First-principles data

* K3NaZr2O6 in C2/m, No. 12: r2SCAN EFG V_zz (Na) 0.93 ×10²¹ V/m², EFG asymmetry parameter η at the Na site 0.24, absolute value of eQV_zz/h at the sodium nucleus 2.34 MHz, Na NQR frequency ν_NQR (highest line) 1.18 MHz, EFG V_zz (Zr) 4.07 ×10²¹ V/m², EFG asymmetry parameter η at the Zr site 0.07
* Na3Ca3AlP4 in P63mc, No. 186: r2SCAN EFG V_zz (Na) 1.28 ×10²¹ V/m², EFG asymmetry parameter η at the Na site 0.94, absolute value of eQV_zz/h at the sodium nucleus 3.21 MHz, Na NQR frequency ν_NQR (highest line) 1.83 MHz, EFG V_zz (Ca) -1.29 ×10²¹ V/m², EFG asymmetry parameter η at the Ca site 0.66
* Zr5Si3Bi in P63/mcm, No. 193: r2SCAN EFG V_zz (Si) 1.76 ×10²¹ V/m², EFG asymmetry parameter η at the Si site 0.04, EFG V_zz (Bi) 60.5 ×10²¹ V/m², EFG asymmetry parameter η at the Bi site 0.00, absolute value of eQV_zz/h at the bismuth nucleus 617 MHz, Bi NQR frequency ν_NQR (highest line) 103 MHz
* Ac2CoRhO6 in P21/c: r2SCAN+U EFG V_zz (Co) 9.05 ×10²¹ V/m², EFG asymmetry parameter η at the Co site 0.29, absolute value of eQV_zz/h at the cobalt nucleus 91.9 MHz, Co NQR frequency ν_NQR (highest line) 19.5 MHz, EFG V_zz (Rh) -14.7 ×10²¹ V/m², EFG asymmetry parameter η at the Rh site 0.66
* C12H11CdN9O3 in C2, No. 5: r2SCAN+rVV10 EFG V_zz (Cd) 1.12 ×10²¹ V/m², EFG asymmetry parameter η at the Cd site 0.48
* ZrTa2 in Fd-3m: r2SCAN EFG V_zz (Zr) 0.00 ×10²¹ V/m², EFG V_zz (Ta) 3.61 ×10²¹ V/m², EFG asymmetry parameter η at the Ta site 0.00, absolute value of eQV_zz/h at the tantalum nucleus 277 MHz, Ta NQR frequency ν_NQR (highest line) 59.3 MHz
* CuInUSe3 in Cmcm, No. 63: r2SCAN+rVV10 EFG V_zz (Cu) -0.43 ×10²¹ V/m², EFG asymmetry parameter η at the Cu site 0.50, absolute value of eQV_zz/h at the copper nucleus 2.28 MHz, Cu NQR frequency ν_NQR (highest line) 1.19 MHz, EFG V_zz (In) 1.37 ×10²¹ V/m², EFG asymmetry parameter η at the In site 0.48
* Zr3PbO in Cmcm, No. 63: r2SCAN EFG V_zz (Pb) 16.3 ×10²¹ V/m², EFG asymmetry parameter η at the Pb site 0.88, EFG V_zz (O) 1.40 ×10²¹ V/m², EFG asymmetry parameter η at the O site 0.99, absolute value of eQV_zz/h at the oxygen nucleus 0.868 MHz, O NQR frequency ν_NQR (highest line) 0.230 MHz